Within RPBE, Au2GeP3(100) in P2/c, no. 13 (slab: large) is found to have a H adsorption energy (RPBE) of -0.25 eV, a Cl adsorption energy (RPBE) of -0.15 eV and a hydrogen adsorption energy minus chlorine adsorption energy calculated with the RPBE functional of -0.10 eV.
Within RPBE, Li3AgZn(10-1) in P2_1/m, no. 11 is found to have a H adsorption energy (RPBE) of -0.40 eV.
Within RPBE, PrFe4B4(110) in P4_2/n, no. 86 is found to have a H adsorption energy (RPBE) of -0.67 eV.
Within RPBE, the (110) surface of Co3B in Pnma is found to have a H adsorption energy (RPBE) of -0.52 eV.
Within RPBE, Ni2Si3(0001) in P6_3/mmc, no. 194 (slab: large) is found to have a H adsorption energy (RPBE) of -0.24 eV, a *CO adsorption energy ΔE from RPBE of -0.35 eV and an energy of adsorption of H minus that of CO using the Hammer–Hansen–Nørskov revised PBE (RPBE) functional of 0.10 eV.
The (111) surface of fcc La in Fm-3m was studied in RPBE, where its H adsorption energy (RPBE) equals -0.68 eV, its *OH adsorption energy ΔE from RPBE equals -1.88 eV and its energy of adsorption of H minus that of OH using the Hammer–Hansen–Nørskov revised PBE (RPBE) functional equals 1.20 eV.